Computed values

MgTiNi (P4/nmm, No. 129) was studied in r2SCAN meta-GGA, where its unit-cell volume (Z = 2) equals 94.02 Å³.

Within r2SCAN meta-GGA, Fe4Pt3Au (P4/mmm, No. 123) is found to have a volume of the conventional unit cell (8 atoms) of 113.2 Å³.

Within PBE+U, calcite-type ZnCO3 is found to have a cell volume (hexagonal axes) of 294.4 Å³ and a number of formula units Z of 6.

Within HSE06 hybrid DFT, NaFeS2 (I-42d) is found to have a unit cell volume (Z = 4) of 373.7 Å³.

MnFe3 (P4/mmm, No. 123) was studied in r2SCAN meta-GGA, where its conventional cell volume (4 atoms) equals 48.56 Å³.

Ta3CrC2 (P6_3/mmc, No. 194) was studied in AM05, where its unit-cell volume equals 149.3 Å³ and its number of atoms in the cell equals 12.

Ti2Co2Cu2InAl (P-4m2, No. 115) was studied in SevenNet-l3i5 (machine-learned potential), where its volume of the conventional unit cell equals 109.7 Å³ and its number of formula units Z equals 1.

GaNb2VO8 (P2_12_12, No. 18) was studied in r2SCAN meta-GGA, where its cell volume V (24 atoms) equals 256.3 Å³ and its volume per atom equals 10.68 Å³.